TiCr2Pt9 (space group #123); r2SCAN; logarithmic volume derivative of the magnetic moment: 0.77; B: 242 GPa
ZnPt3O8 (space group #166); r2SCAN+rVV10; logarithmic volume derivative of the magnetic moment: 0.02; B: 56.4 GPa
La12Co6Pd (space group #204); r2SCAN; logarithmic volume derivative of the magnetic moment: 2.78; B: 37.5 GPa
MnAu3 (space group #59); r2SCAN; logarithmic volume derivative of the magnetic moment: 0.21; B: 136 GPa
CrAu6In (space group #123); r2SCAN; logarithmic volume derivative of the magnetic moment: 0.17; B: 131 GPa
Sc7Ag2Te2 (space group Imm2); r2SCAN; logarithmic volume derivative of the magnetic moment: 1.79; B: 72.3 GPa
Ti5FeCo4 (space group #123); r2SCAN; logarithmic volume derivative of the magnetic moment: 2.65; B: 153 GPa
CoNi6Rh (space group #123); r2SCAN; logarithmic volume derivative of the magnetic moment: 0.66; B: 219 GPa
Y3GaS (space group #63); r2SCAN+rVV10; logarithmic volume derivative of the magnetic moment: 1.93; B: 72.4 GPa
Sr5Ca3Mn7FeO24 (space group #8); r2SCAN+U; logarithmic volume derivative of the magnetic moment: 0.53; B: 180 GPa
La3BiCu2O8 (space group #99); r2SCAN; logarithmic volume derivative of the magnetic moment: -0.26; B: 134 GPa
Co2CrIn (space group Fm-3m); r2SCAN; logarithmic volume derivative of the magnetic moment: 1.25; B: 127 GPa
Ti5TaSn2 (space group #139); r2SCAN; logarithmic volume derivative of the magnetic moment: 1.84; B: 127 GPa
CrRuIr2 (space group #25); r2SCAN; logarithmic volume derivative of the magnetic moment: 2.97; B: 290 GPa
La2Y (space group P-3m1); r2SCAN; logarithmic volume derivative of the magnetic moment: 1.74; B: 26.2 GPa
Ti4Co5Al (space group #123); r2SCAN; logarithmic volume derivative of the magnetic moment: 2.11; B: 164 GPa
V6CrGa (space group Pm-3); r2SCAN; logarithmic volume derivative of the magnetic moment: 5.59; B: 170 GPa
Ti3V3Pt2 (space group #25); r2SCAN; logarithmic volume derivative of the magnetic moment: 8.07; B: 186 GPa
Ni7Pt5 (space group Pmmm); r2SCAN; logarithmic volume derivative of the magnetic moment: 0.68; B: 228 GPa
Zr2Mn3Ga (space group #166); r2SCAN; logarithmic volume derivative of the magnetic moment: 1.12; B: 91.4 GPa
Ag2FeO4 (space group Fddd); r2SCAN+U; logarithmic volume derivative of the magnetic moment: 0.09; B: 76.3 GPa
BaSr (space group #65); r2SCAN; logarithmic volume derivative of the magnetic moment: 0.21; B: 10.2 GPa
Y3Co13B2 (space group #191); r2SCAN; logarithmic volume derivative of the magnetic moment: 0.96; B: 160 GPa
ZrNi4Ir (space group F-43m); r2SCAN; logarithmic volume derivative of the magnetic moment: 1.80; B: 226 GPa